Simulation summary

compound  symmetry  functional  unscreened plasma frequency [eV]  square root of the mean-square Fermi velocity [×10⁵ m/s]  ρ_0 × λ [×10⁻¹⁶ Ω m²]  ω_p,min [eV]  largest principal plasma frequency [eV]  best-axis ρλ [×10⁻¹⁶ Ω m²]
Sc5NS4  I4/m  DFT (r2SCAN)  4.15  4.74  14.8  3.58  5.10  11.6
Co2 Cu1 Sc5  I4/mcm, #140  DFT (r2SCAN)  2.13  1.95  22.7  2.06  2.17  22.1
Fe1 Rh9 Sc2  P4/mmm, #123  DFT (r2SCAN)  4.86  4.00  9.35  4.15  5.18  8.46
SrYS2  P4/mmm  DFT (r2SCAN)  4.57  8.09  19.4  4.45  4.63  18.9
Ag2 Ba1 Sr2  P4/mbm, #127  DFT (r2SCAN)  2.07  3.38  43.5  2.01  2.18  38.9
Sc5TiRu6  Cmmm  DFT (r2SCAN)  6.44  6.10  7.86  6.21  6.73  7.28
Ga3 Zr5  P63/mcm, #193  DFT (r2SCAN)  2.15  2.41  28.6  1.81  2.69  20.1
Ir5 La1 Si2  Immm, #71  DFT (r2SCAN)  4.42  4.28  11.8  4.03  4.93  9.74